{"compound": "rhombohedral Pb4SSe2Te", "space_group": "R3m", "system": "under biaxial strain of +3% in the (11-20) plane, other dimensions fixed", "method": "DFT-PBEsol", "elastic strain energy [meV per atom]": 17.34, "average in-plane stress (tensile positive) [GPa]": 2.738}
{"compound": "β-PbO2", "space_group": "P42/mnm", "system": "+2.4% biaxial strain in the (100) plane, other dimensions held", "method": "PET-OMAD-S (machine-learned potential)", "minimum optical phonon frequency ω_min at the Γ point (imaginary modes negative) [cm-1]": 83.25}
{"compound": "2-manganese tetraphosphide", "method": "BLYP", "spin magnetic moment μS on the manganese atom [Bohr magnetons]": 0.00}
{"compound": "trigonal Rh2WO6", "space_group": "P-31m", "method": "DFT (r2SCAN)", "heat of formation [eV/atom]": -1.47}
{"compound": "rhombohedral Na2PbNiCl6", "space_group": "R3", "method": "r2SCAN+U+rVV10 shifted to the HSE06 gap", "refractive index at 589 nm (E ⊥ c)": 1.91, "n (E ∥ c, λ = 589 nm)": 1.90}
{"compound": "orthorhombic Hf2SnVO8", "space_group": "Cmm2", "method": "DFT (r2SCAN)", "remark": "doubtful", "harmonic mean of the directional hole effective masses [m_0]": 2.630}
{"compound": "β-Si3N4", "space_group": "P63/m", "system": "-2.4% uniaxial strain along [0001]", "method": "DFT-PBEsol", "average lateral strain [%]": 0.451}
{"compound": "MgAu2F8", "space_group": "C2/m", "system": "sheet, 2 layers", "method": "vdW-DF3-opt2", "calculated minimum vertical band gap [eV]": 1.947}
{"compound": "Sc4NiPt2Cu", "space_group": "R-3m", "method": "PET-OMat-S (machine-learned potential)", "heat of formation [eV/atom]": -0.84}
{"compound": "Sr2CoPdAs4", "space_group": "Amm2", "method": "DFT (r2SCAN)", "crystal density [g/cc]": 6.29}
{"compound": "orthorhombic BaLa3Te4", "space_group": "Cmmm", "method": "AM05", "remark": "doubtful: it includes the strain energy of another functional's geometry", "heat of formation [eV/atom]": -1.60}
{"compound": "Cs6MoP4", "space_group": "P63mc", "method": "r2SCAN+rVV10", "electron density-of-states effective mass [m_0]": 4.1, "300 K effective density of conduction-band states NC [cm^-3]": 2.1e+20, "ΔE to next CB [eV]": 0.14, "valence-band hole effective mass [m_0]": 1.6, "effective hole mass for density of states calculations [m_0]": 1.6, "VB effective density of states at 300 K [cm^-3]": 5.2e+19}
{"compound": "Ca5MnO6", "space_group": "C2/m", "method": "r2SCAN+U shifted to the HSE06 gap", "static index of refraction (electronic only)": 1.86, "electronic dielectric constant": 3.46, "index of refraction n for 589 nm light": 1.89, "Δn (long-wavelength limit)": 0.001, "birefringence at a wavelength of 589 nm": 0.001, "Abbe number (νd)": 40}
{"compound": "FeNiGe4", "space_group": "I4/mcm", "method": "DFT (r2SCAN)", "unscreened free-carrier plasma energy ħω_p [eV]": 2.92, "lowest plasmon energy ħω_pl [eV]": 18.55, "solar absorptance at zero transmittance [%]": 40, "light transmittance τv of a 10 nm layer [%]": 17, "spectral width of the hyperbolic regime [eV]": 0.00, "average interband dielectric loss factor ε″ over the 800–2500 nm band": 49}
{"compound": "LiCuO", "space_group": "I4/mmm", "method": "r2SCAN+SOC", "spin-orbit-induced spin splitting in the valence band [meV]": 0.00, "VB spin-splitting coefficient α [eV Å]": 0.00, "spin-orbit-induced spin splitting in the conduction band [meV]": 0.00, "coefficient α of the linear-in-k spin splitting in the conduction band [eV Å]": 0.00}
{"compound": "LiSbTe2", "space_group": "R-3m", "method": "DFT-PBEsol", "volume per atom [Å3/atom]": 27.3}
{"compound": "tetragonal LaSc5In4", "space_group": "P4/mmm", "method": "DFT (r2SCAN)", "optical absorption per unit volume of a small spherical particle in water between 400 and 700 nm [μm²/μm³]": 16, "optical absorption per unit volume of a small spherical particle in water between 700 and 1350 nm [μm²/μm³]": 5.0}
{"compound": "6H-BaTcO3", "space_group": "P63/mmc", "method": "DFT (r2SCAN)", "mean vibrational wavenumber of the Ba sublattice [cm-1]": 104, "mean vibrational wavenumber of the Tc sublattice [cm-1]": 243, "mean vibrational wavenumber of the O sublattice [cm-1]": 404}
{"compound": "hexagonal ScInSe2", "space_group": "P6_3/mmc", "system": "biaxial ε∥ = +2%, (0001) plane", "method": "PET-OMat-S (machine-learned potential)", "minimum optical phonon frequency ω_min at the Γ point (imaginary modes negative) [cm-1]": 35.14}
{"compound": "monoclinic AgSb2Se4", "space_group": "C2/m", "method": "r2SCAN+rVV10", "stiffness matrix element C46 [GPa]": -0.8}
{"compound": "monoclinic ordered Mg1.5Zn2.5Ga", "space_group": "C2/c", "method": "DFT (r2SCAN)", "real part ε1 of the complex permittivity for 633 nm light": -36, "imaginary relative permittivity (2nk) at 633 nm": 28}
{"compound": "monoclinic Sr2AuGe2", "space_group": "C2/m", "system": "F_i defect", "method": "DFT (r2SCAN)", "E_bind (single F interstitial) [eV]": 5.05, "partial atomic volume of a single added F atom [Å^3]": 4.0, "M_tot(host cell + one F atom) − M_tot(host cell) [Bohr magnetons]": 0.00}
{"compound": "rhombohedral SrNi2Ir", "space_group": "R3m", "method": "DFT (r2SCAN)", "ρ × λ (worst axis) [×10⁻¹⁶ Ω m²]": 139, "spin polarization P of the electric current [%]": 90}
{"compound": "Co2Rh", "space_group": "P-3m1", "method": "r2SCAN+rVV10", "maximum local magnetic moment [Bohr magnetons]": 2.07, "magnetization [T]": 1.47, "spin polarization ratio at the Fermi energy (absolute value) [%]": 70, "energy gain of the FM state over the most stable alternative spin configuration [meV per magnetic atom]": 48}